DFT results

r2SCAN+rVV10 gives AuBa2IrN (P4/mmm) a reflectance (450 nm) of 37 %, a reflectance (550 nm) of 43 %, a reflectance (633 nm) of 42 % and a reflectance (650 nm) of 41 %.

r²SCAN predicts that AgCaInLa (F-43m) has a reflectance (450 nm) of 55 %, a reflectance (550 nm) of 63 %, a reflectance (633 nm) of 55 % and a reflectance (650 nm) of 55 %.

r²SCAN gives As2CoTi3Zr3 (P-62m) a reflectance (450 nm) of 47 %, a reflectance (550 nm) of 45 %, a reflectance (633 nm) of 53 % and a reflectance (650 nm) of 54 %.

r²SCAN predicts that CaZr4Zn5 (P4/mmm) has a reflectance (450 nm) of 52 %, a reflectance (550 nm) of 55 %, a reflectance (633 nm) of 53 % and a reflectance (650 nm) of 53 %.

r²SCAN predicts that Mg3IrCu2 (P-3m1) has a reflectance (450 nm) of 64 %, a reflectance (550 nm) of 67 %, a reflectance (633 nm) of 71 % and a reflectance (650 nm) of 72 %.

r²SCAN predicts that CNbSc (Pmmn) has a reflectance (450 nm) of 38 %, a reflectance (550 nm) of 44 %, a reflectance (633 nm) of 50 % and a reflectance (650 nm) of 51 %.

r²SCAN predicts that AuInY (P6_3/mmc) has a reflectance (450 nm) of 59 %, a reflectance (550 nm) of 62 %, a reflectance (633 nm) of 63 % and a reflectance (650 nm) of 62 %.

r²SCAN gives CaPtSrZn (Amm2) a reflectance (450 nm) of 47 %, a reflectance (550 nm) of 51 %, a reflectance (633 nm) of 49 % and a reflectance (650 nm) of 48 %.